compound  space group  theory  result
ZrAtBr3  Cc, No. 9  r2SCAN+rVV10  energy above the hull (EAH) 10 meV atom⁻¹; density 5.01 g/cm^3; E_form (SOC) -1.343 eV/atom
Li2ZnSnF6  R3, No. 146  r²SCAN  energy above the hull (EAH) 77 meV atom⁻¹; cohesive energy 4.01 eV/atom; density 4.51 g/cm^3; E_form (SOC) -2.687 eV/atom